Hf₄Pd [I4/mmm] / r²SCAN (remark: without LO-TO splitting) / highest phonon wavenumber at q = 0 (without LO–TO splitting): 144 cm⁻¹
Cd₂Mg₄S₃Se₃ [P3m1] / r²SCAN (remark: without LO-TO splitting) / highest phonon wavenumber at q = 0 (without LO–TO splitting): 380 cm⁻¹